Simulation summary

Crystal	Space group	Case	Functional	Remark	Result
GeNb2O6	Cc	F on O's site, site 4a at 0.06 0.08 0.29	hybrid DFT (HSE06)	further charges may be stable	transition level above valence band (+1/0) 2.27 eV; transition level below conduction band (+1/0) 0.42 eV
Zn3BeSe4	I-42m	N_Se	r²SCAN with HSE06 band edges	-	transition level above valence band (+1/0) 0.01 eV; transition level below conduction band (+1/0) 2.97 eV; transition level above valence band (0/-1) 0.09 eV; transition level below conduction band (0/-1) 2.89 eV
fluorite CaF2	-	La_Ca-Na_Ca	DFT (r2SCAN)	-	transition level above valence band (+1/0) -0.09 eV; transition level above valence band (0/-1) 7.86 eV
Li4WO5	P-1	C_O, site multiplicity 2, Wyckoff letter i, coordinates 0.37, 0.18, 0.96	hybrid DFT (HSE06)	further charges may be stable	transition level above valence band (+4/+2) 2.73 eV; transition level below conduction band (+4/+2) 2.33 eV; transition level above valence band (+2/-2) 3.01 eV; transition level below conduction band (+2/-2) 2.05 eV